Simulation summary

compound, symmetry, functional, ρλ along the worst axis [×10⁻¹⁶ Ω m²]
Sc6Ge2Te3S, #12, r2SCAN, 46.0
NiPt6Zn, #123, r2SCAN, 9.36
Mg8Au2Ga3, #65, r2SCAN, 20.1
Sc2Ni2Ga, #71, r2SCAN, 35.8
AcAmB12, #123, r2SCAN, 39.0
NdRh2Si2, #139, r2SCAN, 18.2
Zr3CNS, #164, r2SCAN, 27.8
CrPdAu6, #123, r2SCAN, 19.6